Crystal  Space group  Theory  Result
Sc5Ir2Au2  Cmce  r2SCAN meta-GGA  energy above hull 68 meV/atom; cohesive energy 5.44 eV/atom; states at Fermi level 0.67 per eV per atom; unenhanced Sommerfeld coefficient 14.31 mJ/(mol K²); density 9.34 g/cm³; formation energy with spin-orbit coupling -0.873 eV/atom
La2Sc2As2O  I4/mmm  r2SCAN meta-GGA  energy above hull 31 meV/atom; cohesive energy 5.44 eV/atom; states at Fermi level 0.69 per eV per atom; unenhanced Sommerfeld coefficient 11.48 mJ/(mol K²); density 5.97 g/cm³
NdNiAl  P-62m  r2SCAN meta-GGA  isochoric heat capacity (50 K) 24.9 J/(mol K); isochoric heat capacity (100 K) 49.8 J/(mol K); isochoric heat capacity (200 K) 66.3 J/(mol K); isochoric heat capacity (298 K) 70.8 J/(mol K); isochoric heat capacity (600 K) 73.8 J/(mol K); isochoric heat capacity (1000 K) 74.4 J/(mol K)
La5AuSe4  Immm  r2SCAN+rVV10  energy above hull 24 meV/atom; cohesive energy 5.55 eV/atom; states at Fermi level 0.66 per eV per atom; unenhanced Sommerfeld coefficient 15.6 mJ/(mol K²); density 7.01 g/cm³; formation energy with spin-orbit coupling -1.978 eV/atom
GeTi3O8  P2/m  GGA-PBEsol  mean linear thermal expansion coefficient at 300 K 9.343 10⁻⁶/K; mean Grüneisen parameter at 300 K 2.054; heat capacity at constant pressure at 300 K 226.7 J/(mol K); entropy at 298.15 K 206.4 J/(mol K)
Y2CuAl  Fm-3m  r2SCAN meta-GGA  energy above hull 60 meV/atom; cohesive energy 4.24 eV/atom; states at Fermi level 0.64 per eV per atom; unenhanced Sommerfeld coefficient 6.08 mJ/(mol K²); density 4.91 g/cm³
C4H12Cl2FeO4  P21/c  r2SCAN+rVV10  vibrational entropy (50 K) 30 J/(mol K); vibrational entropy (100 K) 90 J/(mol K); vibrational entropy (200 K) 196 J/(mol K); vibrational entropy (298 K) 283 J/(mol K); vibrational entropy (600 K) 494 J/(mol K); vibrational entropy (1000 K) 702 J/(mol K)
TiWGe  P4/nmm  PBEsol+DMFT  electronic heat capacity coefficient γ 6.084 mJ/(mol K²)
Ir2Sn3  C2/c  r2SCAN meta-GGA  energy above hull 42 meV/atom; cohesive energy 5.04 eV/atom; states at Fermi level 0.34 per eV per atom; unenhanced Sommerfeld coefficient 4.05 mJ/(mol K²); density 11.3 g/cm³; formation energy with spin-orbit coupling -0.223 eV/atom
NaCaP  P-62m  GGA-PBEsol  lowest optical phonon at the zone centre (negative if imaginary) 130.3 cm⁻¹; mean linear thermal expansion coefficient at 300 K 18.90 10⁻⁶/K; thermal expansion coefficient across the c axis at 300 K 18.57 10⁻⁶/K; thermal expansion coefficient along the c axis at 300 K 19.55 10⁻⁶/K; mean Grüneisen parameter at 300 K 1.476; heat capacity at constant pressure at 300 K 71.61 J/(mol K)
Ti2NbRu3  P4/mmm  r2SCAN meta-GGA  energy above hull 16 meV/atom; cohesive energy 6.43 eV/atom; states at Fermi level 0.48 per eV per atom; unenhanced Sommerfeld coefficient 6.78 mJ/(mol K²); density 9.17 g/cm³
TiIr  P4/mmm  r2SCAN meta-GGA  energy above hull 24 meV/atom; cohesive energy 6.84 eV/atom; states at Fermi level 0.93 per eV per atom; unenhanced Sommerfeld coefficient 4.40 mJ/(mol K²); density 13.41 g/cm³; formation energy with spin-orbit coupling -0.927 eV/atom
NaCu3Ru4O12  Im-3  r2SCAN+U  energy above hull 5 meV/atom; states at Fermi level 0.26 per eV per atom; unenhanced Sommerfeld coefficient 12.0 mJ/(mol K²); density 6.65 g/cm³
Nb2ZnC  P63/mmc  PBEsol+DMFT  electronic heat capacity coefficient γ 2.628 mJ/(mol K²)
Mn2Co2IrPdAl2  P-4m2  r2SCAN meta-GGA  energy above hull 27 meV/atom; cohesive energy 4.85 eV/atom; states at Fermi level 0.29 per eV per atom; unenhanced Sommerfeld coefficient 5.36 mJ/(mol K²); density 9.32 g/cm³; formation energy with spin-orbit coupling -0.562 eV/atom
CoPt  Pnma  PBEsol+DMFT  electronic heat capacity coefficient γ 37.72 mJ/(mol K²)